Calculated properties

Within r²SCAN, Mg4Se3S (Pm-3m) is found to have a field gradient Vzz (Se) of -0.28 ×10²¹ V/m², a field gradient's asymmetry (Se) of 0.00 and a field gradient Vzz (S) of 0.00 ×10²¹ V/m².